Computed values

BaCa3Zn (P21/m) by r²SCAN => ΔE_hull 43 meV/atom, E_coh 2.01 eV/atom, DOS(EF) 0.92 per eV per atom, unrenormalized Sommerfeld coefficient γ0 10.80 mJ/(mol K²), crystal density 2.53 g/cm^3
Mn2RhN (No. 160) by r²SCAN => ΔE_hull 59 meV/atom, E_coh 4.62 eV/atom, DOS(EF) 0.48 per eV per atom, unrenormalized Sommerfeld coefficient γ0 4.48 mJ/(mol K²), crystal density 8.18 g/cm^3
ZrMoGe (No. 62) by r²SCAN => ΔE_hull 0.0 meV/atom, E_coh 5.72 eV/atom, DOS(EF) 0.40 per eV per atom, unrenormalized Sommerfeld coefficient γ0 2.85 mJ/(mol K²), crystal density 8.23 g/cm^3
YAgIn3 (No. 107) by r²SCAN => ΔE_hull 116 meV/atom, E_coh 3.14 eV/atom, DOS(EF) 0.20 per eV per atom, unrenormalized Sommerfeld coefficient γ0 2.40 mJ/(mol K²), crystal density 7.40 g/cm^3